Simulation summary

| Crystal | Space group | Case | Method | Remark | Result |
|---|---|---|---|---|---|
| C18H20Cl6N2Si2 | P-1 | - | r²SCAN+rVV10 shifted to the HSE06 gap | - | threshold energy for direct absorption of 1 per micrometer 4.45 eV; theoretical optical absorption onset relative to E_g 0.33 eV; threshold energy for direct absorption of 10 per micrometer 4.97 eV; direct optical absorption coefficient α at λ = 589 nm 0.00 per μm; theoretical maximum power conversion efficiency of a 0.5 μm thick solar cell from direct absorption 0.0 % |
| CrSI | Pmmn | - | r²SCAN+rVV10 | - | hull distance 11 meV/atom; cohesive energy per atom 3.62 eV/atom; D_calc 4.56 g/cm^3; formation energy per atom including spin-orbit coupling -0.857 eV/atom |
| Am2Hf2O7 | Fd-3m | - | r²SCAN | - | average partial charge on americium by Bader partitioning 2.11 e; average partial charge on hafnium by Bader partitioning 2.72 e; average partial charge on oxygen by Bader partitioning -1.38 e |
| MgZn2Se2Te | Imm2 | Bi substituting for Mg, 1 in 5 | HSE | - | a-axis lattice constant 4.163 Å; cell parameter along the b axis 12.90 Å; c-axis lattice parameter 5.976 Å; mean dopant–neighbour distance over the 4 closest atoms 2.996 Å; relative change in volume per atom 2.098 % |
| Pb2HgF6 | Immm | - | r²SCAN | - | principal EFG component V_zz at the Pb site -0.86 ×10²¹ V/m² |
| ScMnB4 | P6/mmm | - | r²SCAN | - | Sc local moment -0.10 μ_B; Mn local moment 2.77 μ_B |
| CuOsF7 | Imma | - | r²SCAN shifted to the HSE06 gap | - | n(0) 1.62; ε_∞ 2.61; refractive index n (λ = 589 nm) 1.66; optical birefringence (λ → ∞) 0.009; birefringence at a wavelength of 589 nm 0.023; ν_d 18 |
| Ba2LaSbO6 | C2/m | - | HSE | - | ε_∞ 3.84; refractive index n 1.96; optical birefringence 0.017; electronic zero-frequency reflectivity R(0) 0.105; α_el 18.8 Å³ per formula unit |
| K2CaThF8 | I-4m2 | - | r²SCAN | - | effective mass of electrons in the (001) plane 8.3 m0; electron effective mass along the c axis 13 m0 |
| YPdP | P63/mmc | - | r²SCAN | - | ε_2^inter(0.5 eV) 8.8; ε_2^inter(0.75 eV) 2.6; ε_2^inter(1 eV) 5.3; ε_2^inter(1.25 eV) 11; ε_2^inter(1.5 eV) 18; ε_2^inter(2 eV) 19 |
| Gd3MnGaS7 | P63 | at 300 K | r²SCAN | - | κ_ph 1.7 W/m-K; phonon thermal conductivity of the isotopically pure crystal 1.8 W/m-K; lattice thermal conductivity at a crystallite size of 100 nm 1.2 W/m-K; thermal diffusivity of the lattice 0.97 mm²/s; heat capacity at constant volume (C_v) 1.80 MJ/(m³ K); C_v-weighted anharmonic phonon linewidth as % of frequency 2.4 |
| MgCr2O6 | C2/m | - | HSE | - | theoretical electronic band gap 2.57 eV |
| ZrOsGe | P-62m | - | r²SCAN | - | mean Bader atomic volume of zirconium 13.2 Å3; mean Bader atomic volume of osmium 20.5 Å3; mean Bader atomic volume of germanium 16.1 Å3 |
| Ta2Nb4MoW5 | I4/mmm | - | GGA-PBEsol | - | electronic density of states near the Fermi level (within about 0.4 eV) 0.716 states/eV per atom; ω_max(Γ) of the simulation cell 249.7 cm⁻¹; enthalpy of mixing ΔH_mix from the P4/mmm end members TaNb2Mo3 and TaNb2W3 0.433 meV/atom |
| TlBBr3 | P21/c | - | r²SCAN+rVV10 | - | average partial charge on thallium by Bader partitioning 0.73 e; average partial charge on boron by Bader partitioning 1.05 e; average partial charge on bromine by Bader partitioning -0.59 e |
| cubic zinc indium sulfide | - | F_{S} defect | r²SCAN with HSE06 band edges | - | (+1/0) charge transition level above the VBM 2.35 eV; (+1/0) charge transition level below the CBM 0.01 eV |
| (100)-oriented body-centered cubic silver phosphate surface | - | top layer half a layer of Ag, then 2 O | r²SCAN | - | γ_surf 0.52 J m⁻² |
| Mn2PtS6 | C2/m | at 300 K | r²SCAN+rVV10 | - | phonon frequency below which 50% of the heat is carried 74 cm⁻¹; phonon frequency below which 90% of the heat is carried 139 cm⁻¹ |
| C3H2KN5O5 | P21/c | - | r²SCAN+rVV10 | - | nearest-neighbour N–H distance 1.01 Å; nearest-neighbour O–N distance 1.24 Å; nearest-neighbour C–N distance 1.29 Å; nearest-neighbour C–O distance 1.35 Å; nearest-neighbour K–O distance 2.66 Å |
| SrZn6Al4 | P-6m2 | - | r²SCAN | - | partial DOS of Sr 4d states at E_F per eV and Sr atom 0.25; partial DOS of Zn 3d states at E_F per eV and Zn atom 0.012; partial DOS of Al 3p states at E_F per eV and Al atom 0.38 |
| (311)-oriented spinel zinc indate surface | Fd-3m | - | r²SCAN | may be polar | γ_surf 1.34 J m⁻² |
| BiGaZrO5 | C2/c | - | r²SCAN | - | K 107 GPa |
| Hf4CuIn | P4/mmm | - | r²SCAN | metallic, and in good metals electrons carry most of the heat | B/G 1.85; longitudinal sound velocity 3.99 km/s; shear-wave speed c_s 2.24 km/s; average elastic wave velocity v_m 2.49 km/s; θ_D 272 K; minimum lattice thermal conductivity κ_min 0.63 W/m-K |
| HfNb5 | Cmmm | at 7.5 gigapascals | r²SCAN | - | a-axis lattice constant 4.699 Å; cell parameter along the b axis 13.82 Å; c-axis lattice parameter 3.300 Å; D_calc 9.964 g/cm^3; average nearest-neighbor distance 2.787 Å; ⟨d_NN⟩ (Hf site, 8-fold coordination) 2.903 Å |